r2SCAN gives orthorhombic SrZn(AsO₄)(OH) (#19) a C11 of 153 GPa, a C12 of 46.0 GPa, a C13 of 55.8 GPa, a C22 of 98.7 GPa, a C23 of 43.7 GPa and a C33 of 179 GPa.
r2SCAN gives tetragonal ordered CuIn₀.₅Ga₀.₅S₂ (#121) a CBM effective mass of 0.13 m_0.
DD-RSH-CAM predicts that tetragonal Rb₂MgSiS₄ (#121) has a calculated band-gap energy of 5.70 eV.
r2SCAN gives Pd2SnSe3 (P-3m1) an interband ε_2 at 0.5 eV of 65, an interband ε_2 at 0.75 eV of 38, an interband ε_2 at 1 eV of 21, an interband ε_2 at 1.25 eV of 18, an interband ε_2 at 1.5 eV of 20 and an interband ε_2 at 2 eV of 26.
r2SCAN+rVV10 gives monoclinic LaSbS₂Br₂ (#14) a ΔH_f of -1.53 eV/atom.
rVV10 predicts that cubic HfCu₃ (#221) has a lowest optical phonon frequency at Γ (imaginary shown as negative) of 69.69 cm⁻¹.
r2SCAN+rVV10 gives rhombohedral CaPdF₆(011̄2) on top of tetragonal YPO₄(110) a work of separation of 0.68 J/m2, a shortest interfacial contact distance of 2.36 angstrom and an interfacial dipole of -0.59 eV.
r2SCANh gives chalcopyrite BeSnAs₂ a ΔH_f of -0.27 eV/atom.
r2SCAN predicts that Ca4Zn (I4/mmm) has an unscreened Drude plasma energy of 4.18 eV, a lowest unscreened intraband plasma energy over electric-field directions of 3.98 eV, a first (lowest) plasmon energy of 3.96 eV, a transparency bandwidth above the plasmon resonance of 0.00 eV, a localised surface plasmon Q factor (−ε_1/ε_2) for 633 nm light of 2.0 and a percentage of solar radiation absorbed by an opaque slab of 27 %.
r2SCAN predicts that NiCuAs (P4/nmm) has a volume-normalised absorption cross-section of a small spherical particle in water over 400–700 nm of 21 μm²/μm³ and a volume-normalised absorption cross-section of a small spherical particle in water over 700–1350 nm of 7.3 μm²/μm³.
BEEF-vdW gives tetragonal AgSn₄Se₅ (1 1 0) (#87) (13.0 Å film) (remark: doubtful: it includes the strain energy of another functional's geometry) a surface energy per unit area of 0.31 J/m2.
r2SCAN with HSE06 band edges gives a Bi self-interstitial in monoclinic Bi₆ZnO₇(PO₄)₂ (#5) (in the growth that favours it most) (remark: further charges may be stable) a charge-state +3 formation energy (E_F at the VB maximum) of -4.42 eV, a charge-state +2 formation energy (E_F at the VB maximum) of -2.08 eV and a charge-state +1 formation energy (E_F at the VB maximum) of 1.00 eV.